When CuRh [R-3m, #166] is calculated with PET-OMat-S (machine-learned potential), the cell volume (hexagonal axes) is 79.00 Å³, the number of formula units Z is 3 and the volume per atom is 13.17 Å³. When Zn2PtZr [F-43m, #216] is calculated with SevenNet-l3i5 (machine-learned potential), the volume of the conventional unit cell (16 atoms) is 265.1 Å³ and the volume per atom is 16.57 Å³. When hexagonal lanthanum chloride is calculated with DFT-PBEsol, the unit cell volume (Z = 2) is 206.0 Å³. We ran PET-OMat-S (machine-learned potential) on WCrNb [P-4m2, #115] and found that its unit cell volume is 190.6 Å³ and its number of formula units Z is 4. We ran DFT (r2SCAN) on discandium carbide [P-3m1, #164] and found that its volume of the conventional unit cell (3 atoms) is 54.15 Å³. When NbTaC2 [C2/m, #12] is calculated with DFT (LDA), the volume of the conventional unit cell is 173.7 Å³ and the number of formula units Z is 4. We ran DFT-PBEsol on TaIr [P4/mmm] and found that its unit-cell volume is 31.23 Å³ and its number of formula units Z is 1. When Hf6CrOsRu4 [Immm] is calculated with DFT-PBEsol, the unit-cell volume (24 atoms) is 395.1 Å³.